First-principles data

rutile titania
functional: GGA-PBEsol
unit-cell volume: 61.98 Å³
number of formula units Z: 2

NbCo2Ni intermetallic (space group P4/mmm)
functional: r2SCAN+rVV10
unit-cell volume (4 atoms): 47.09 Å³

YZr3Al8 intermetallic (space group R3m)
functional: r²SCAN
cell volume V (hexagonal axes): 655.6 Å³
number of atoms in the cell: 36

body-centered cubic gold
functional: PW91
unit-cell volume: 36.62 Å³
number of atoms in the cell: 2

C8H6O4S2W (space group P-1)
functional: HSE06+D3
volume of the unit cell: 574.0 Å³
number of formula units Z: 2

InAlB2Sb3P (space group Pmm2)
functional: PET-MAD-S 1.6 (machine-learned potential)
unit cell volume: 178.4 Å³
number of formula units Z: 1

NaTlTeSe2 (space group Cmc21)
functional: r2SCAN+rVV10
unit-cell volume: 563.8 Å³
number of formula units Z: 4
volume per atom: 28.19 Å³

B2Al2N3As (space group Pmm2)
functional: GGA-PBEsol
cell volume V: 79.34 Å³
number of atoms in the cell: 8

yttrium iron germanide YFeGe2 (space group P21/m)
functional: r²SCAN
cell volume V: 146.2 Å³
number of formula units Z: 2

CoPO4 (cobalt(III) phosphate) (space group Pna21)
functional: r2SCAN+U
volume of the unit cell (Z = 4): 352.8 Å³

SbAl3N4 (space group Cm)
functional: GGA-PBEsol
volume of the unit cell (Z = 2): 226.5 Å³

Sc2STe2 (space group Cm)
functional: r2SCAN+D3(BJ)
unit cell volume (20 atoms): 535.4 Å³
volume per atom: 26.77 Å³

manganese cadmium germanide Mn3CdGe2 (space group P6/mmm)
functional: r²SCAN
cell volume (6 atoms): 104.7 Å³

P2S (space group P21/m)
functional: DFT-LDA
unit cell volume (6 atoms): 110.8 Å³
volume per atom: 18.47 Å³

titanium oxide Ti3O4 (space group Fmm2)
functional: r2SCAN+U
volume of the conventional unit cell: 293.7 Å³
number of formula units Z: 4

BaB4N5H (space group P21/c)
functional: r²SCAN
conventional cell volume (44 atoms): 554.0 Å³

In2O3 (indium sesquioxide) (space group Pnma)
functional: GGA-PBE
cell volume V: 254.6 Å³
number of atoms in the cell: 20
volume per atom: 12.73 Å³

rhombohedral polonium
functional: r²SCAN
remark: doubtful
unit cell volume (hexagonal axes, 3 atoms): 111.2 Å³
volume per atom: 37.06 Å³

beryllium zinc cadmium sulfide BeZnCd2S4 (space group P-42m)
functional: GGA-PBEsol
unit cell volume: 162.2 Å³
number of atoms in the cell: 8
volume per atom: 20.27 Å³

Mg3Ag12Cd3Al2 intermetallic (space group R32)
functional: GGA-PBEsol
unit-cell volume (hexagonal axes, 60 atoms): 1052 Å³

YAg3AuIn intermetallic (space group R3m)
functional: DFT-LDA
volume of the unit cell (hexagonal axes, 18 atoms): 338.3 Å³

MgCdS2 (space group Pm)
functional: GGA-PBEsol
unit cell volume: 201.8 Å³
number of atoms in the cell: 8

RuIrZn6 intermetallic (space group Cmcm)
functional: r²SCAN
conventional cell volume (32 atoms): 431.7 Å³
volume per atom: 13.49 Å³

Bi2O2S (bismuth oxysulphide) (space group P-3m1)
functional: r²SCAN
volume of the unit cell: 92.45 Å³
number of formula units Z: 1